TiTaPtAl₅ in Pmm2, No. 25
functional: PET-OMat-S (machine-learned potential)
shear modulus (VRH average): 75.49 GPa
Young's modulus (Voigt–Reuss–Hill average): 189.4 GPa
Poisson's ratio (Hill): 0.255
polycrystalline longitudinal sound velocity: 5.594 km s⁻¹
transverse sound velocity v_t of the polycrystalline aggregate: 3.209 km s⁻¹
Debye temperature derived from elastic moduli: 422.7 K